| Compound | Functional | Remark | Workfunction of the detached gate metal [eV] | Rigid work of separation [J m⁻²] |
|---|---|---|---|---|
| crystalline Os3Ta on amorphous Al2O3 | r2SCAN | a learned potential made the glass | 4.639 | 2.748 |
| largely disordered AuLu/Al<sub>2</sub>O<sub>3</sub> interface, with 2 O/nm² at the interface | r2SCAN | a learned potential made the glass | 3.425 | 3.586 |